crystal; symmetry; system; method; result
ScZr₄; No. 87; -; r²SCAN; "interband contribution to ε_2 at 0.5 eV 81; interband contribution to ε_2 at 0.75 eV 46; interband contribution to ε_2 at 1 eV 40; interband contribution to ε_2 at 1.25 eV 30; interband contribution to ε_2 at 1.5 eV 24; interband contribution to ε_2 at 2 eV 17"
CaCu5-type YNi₅; -; double counting: fixed, kelvin: 600; r²SCAN+DMFT at 600 K with a fixed double counting; smaller of the magnetic-ion shares of the valence and conduction band edge states in DMFT, taken as 0 when no gap exists or a wide band sets it 0.00 %
MoNiCu₅; No. 8; in the CoNiCu₅ lattice; HSE; calculated band gap E_g 0.00 eV
RbKSe5; Cm; (010) surface, 12.6 Å film; HSE; "avg. NN distance r_NN 2.641 angstrom; separation of the film's two opposite outermost atomic planes 12.61 angstrom; minimum distance between any two atoms 2.327 angstrom"